{"formula": "Ba4SrO4", "sg": "I4mm, tetragonal", "xc": "DFT-r2SCAN", "plasma energy (minimum over polarisation directions) [eV]": 1.26, "second-highest principal plasma energy divided by the highest": 1, "planar-surface αs [%]": 75, "luminous transmittance in daylight (200 nm film) [%]": 7, "plasmonic quality factor −ε1/ε2 at 555 nm": 0.00, "spectral reflectance at 555 nm [%]": 12}
{"formula": "Ba3LaV2Mo2O12", "sg": "Pn-3m, cubic", "case": "wavelength: 555, thickness: 200", "xc": "DFT-r2SCAN", "plasma energy (minimum over polarisation directions) [eV]": 1.06, "second-highest principal plasma energy divided by the highest": 1, "energy width ΔE of the transparent range above the lowest plasmon resonance [eV]": 0.00, "spectral reflectance at 555 nm [%]": 4, "plasmonic quality factor −ε1/ε2 at 555 nm": 0.00, "L*": 33}